With HSE06, we obtain for MgPbHg2S4 (I-42m) a lowest zone-centre optic mode frequency (negative when imaginary) of 23.36 1/cm.
Calculations on Ti3SiC (Pm-3m) with r2SCAN yield a lowest zone-centre optic mode frequency (negative when imaginary) of 108.0 1/cm.
Calculations on TiTa2Nb3 (P4/mmm) (+3% axial strain in the [110] direction) with PBEsol yield a lowest zone-centre optic mode frequency (negative when imaginary) of 48.44 1/cm.
Calculations on rhenium triboride (ReB3) (R-3m) with SevenNet-0 (machine-learned potential) (remark: doubtful: it relaxed to a cell whose proportions differ from the given one's by over 8%) yield a lowest zone-centre optic mode frequency (negative when imaginary) of 149.9 1/cm.
With HSE06, we obtain for PbRuTeO6 (P312) (pressure: 10 GPa) a lowest zone-centre optic mode frequency (negative when imaginary) of 97.94 1/cm.
Calculations on InB2AlN4 (I-4) with HSE06 yield a lowest zone-centre optic mode frequency (negative when imaginary) of 260.2 1/cm.
With EAM (force field), we obtain for CoCuAg8 (Cmmm) (on the lattice of CoCuPt8) a lowest zone-centre optic mode frequency (negative when imaginary) of 92.60 1/cm.
With PBEsol, we obtain for calcium pyrotantalate (Ca2Ta2O7) (Fd-3m) a lowest zone-centre optic mode frequency (negative when imaginary) of 52.02 1/cm, an ε∞ (isotropic average) of 4.928, a polarization-averaged long-wavelength refractive index of 2.220 and an extraordinary minus ordinary refractive index of 0.000.
Calculations on CdZn4SSe4 (I-4m2) with Stillinger-Weber (force field) yield a lowest zone-centre optic mode frequency (negative when imaginary) of 56.55 1/cm.
Calculations on In4Si3GeO14 (Pm) with MACE-MPA-0 (machine-learned potential) yield a lowest zone-centre optic mode frequency (negative when imaginary) of 56.22 1/cm.
Calculations on BaInGa3 (I-4m2) with PET-MAD-S 1.6 (machine-learned potential) yield a lowest zone-centre optic mode frequency (negative when imaginary) of 62.05 1/cm.
Calculations on SrCd2O3 (Immm) (at the lattice parameters of SrZn2O3) with r2SCAN yield a lowest zone-centre optic mode frequency (negative when imaginary) of -210.5 1/cm, an ε∞ (isotropic average) of 4.621 and a polarization-averaged long-wavelength refractive index of 2.150.